r2SCAN+rVV10 gives K$_2$Li$_2$PaSe$_4$ (C2/m) a stiffness coefficient c$_{44}$ of 9.6 GPa, a stiffness coefficient c$_{55}$ of 14.9 GPa, a stiffness coefficient c$_{66}$ of 23.9 GPa, a stiffness coefficient c$_{15}$ of 1.3 GPa, a stiffness coefficient c$_{25}$ of -0.8 GPa and a stiffness coefficient c$_{35}$ of 1.4 GPa.